Task: estimate the r2SCAN meta-GGA result for CuBeSi3 (space group P3m1, No. 156) (treated as non-magnetic).
Answer: mean atomic volume 15.8 A^3/atom